Simulation summary

[r²SCAN+rVV10] Ag (111)/CrI3 (0001): shortest nearest-neighbour distance across the interface = 2.88 Å, interface dipole = -0.573 eV
[r²SCAN] AsBiNi in P21/c: magnitude of e²qQ/h at the Bi site = 185 MHz, Bi NQR frequency ν_NQR (highest line) = 30.5 MHz, As-site Vzz = -9.62 ×10²¹ V/m², electric field gradient asymmetry η at the arsenic nucleus = 0.18, magnitude of e²qQ/h at the As site = 72.4 MHz, As NQR frequency ν_NQR (highest line) = 36.4 MHz
[r²SCAN] CaO2(001) surface in I4/mmm, O-terminated, with Ca beneath: scalar surface stress ½ Tr f (positive if tensile) = 1.0 N/m
[r²SCAN] LiRuZn2 in Fm-3m: electron-phonon mass enhancement parameter λ = 0.264, mean free path le of conduction electrons at room temperature = 10.06 nm
[r²SCAN+U] MgO3V in Cmcm: bulk modulus B = 120 GPa
[r²SCAN] hexagonal DyH3O3 in P63/m: conduction-band Fröhlich electron–phonon coupling constant = 2.90, conduction-band polaron binding energy = 185 meV, electron polaron mass = 1.0 m_0, hole Fröhlich coupling constant = 4.28, hole polaron binding energy = 275 meV, average energy of the polar longitudinal-optic modes = 61 meV
[r²SCAN+rVV10] In7AlP8 in F-43m, interstitial H: E_bind (single H interstitial) = -1.67 eV, volume occupied by a single inserted H atom = 7.2 Å³, change in total magnetic moment of the cell on adding one H atom = 1 μ_B
[r²SCAN with spin–orbit coupling] ScPtP in Pnma (remark: The undoped crystal's own electrons and holes change the coefficient by 10 μV/K or more up to 10²⁰ per cm³ at 300 K, up to 10²¹ at 600 K and up to 10²¹ at 900 K, and the second set's often at heavier doping and lower temperature too. Those values, of which some even have their sign reversed, hang on the overlap, and on giving electrons and holes the same relaxation time. r2SCAN can close a real gap. HSE06 gives these bands no gap): ratio of c-axis electrical conductivity to relaxation time at room temperature without doping = 19 ×10¹⁸ per Ω m s, ratio of c-axis electrical conductivity to relaxation time at 600 K without doping = 21 ×10¹⁸ per Ω m s, ratio of c-axis electrical conductivity to relaxation time at 900 K without doping = 24 ×10¹⁸ per Ω m s
[r²SCAN] MgNi in P63/mmc: Drude plasma energy ħΩ_p = 3.68 eV, r.m.s. Fermi speed = 3.38 ×10⁵ m/s, figure of merit ρ0λ = 13.2 ×10⁻¹⁶ Ω m², smallest intraband plasma frequency = 3.34 eV, largest intraband plasma frequency = 3.84 eV, electrical resistivity times electron mean free path (ρ·λ) for transport along the best axis = 12.3 ×10⁻¹⁶ Ω m²
[r²SCAN] RuSi(100) surface in C2/m, RuSi-terminated, with RuSi beneath: work function φ = 4.91 eV
[MACE-MPA-0 (machine-learned potential)] HfTiMnRh in P4mm: lowest zone-center optical phonon frequency (negative if imaginary) = 106.8 1/cm
[r²SCAN] AlZr3 in I4/mmm: position of the reflectivity dip = 440 nm, R at the reflectance dip = 54 %